LDA gives cubic Zn2Ge (Fm-3m, No. 225) (remark: without LO-TO splitting) a highest-frequency Γ mode without LO–TO splitting of 175 cm^-1.

HSE06 + spin-orbit coupling predicts that electrons in the conduction band of 1T-TiS2 has a thermopower S with 1e+18 carriers/cm³ at 900 K of 73 μV K⁻¹, a thermopower S with 1e+19 carriers/cm³ at 900 K of -263 μV K⁻¹, a thermopower S with 1e+20 carriers/cm³ at 900 K of -344 μV K⁻¹ and a thermopower S with 1e+21 carriers/cm³ at 900 K of -171 μV K⁻¹.

r²SCAN+D3(BJ) gives 3R-WS2 (R3m) (+4.5% shear strain between [11-20] and [0001]) a lowest Γ-point phonon frequency excluding acoustic modes (imaginary reported as negative) of 298.4 cm^-1.

r²SCAN+rVV10 gives monoclinic Pb5S2I6 (C2/m, No. 12) an electron effective mass along b of 0.22 m_0 and an electron effective mass along [100] of 0.56 m_0.

r2SCAN predicts that SmRe4Si2 (P42/mnm) has a ρ_calc of 14 g/cm3.

r²SCAN+rVV10 with HSE06 band edges gives B6O(0001) (R-3m) on a SiC2N4(111) (Pn-3m) substrate a valence-band offset (B6O minus SiC2N4) of 0.53 eV and a conduction-band offset (B6O minus SiC2N4) of -2.23 eV.

r2SCAN predicts that tetragonal Hg3La2Ba (P4/mmm, No. 123) has a lowest Γ-point phonon frequency excluding acoustic modes (imaginary reported as negative) of 37.04 cm^-1.

r²SCAN+rVV10 with HSE06 band edges predicts that TiO2(101) (I4_1/amd) on a SrMg2N2(0001) (P-3m1) substrate has a valence-band offset (TiO2 minus SrMg2N2) of -3.00 eV and a conduction-band offset (TiO2 minus SrMg2N2) of -2.35 eV.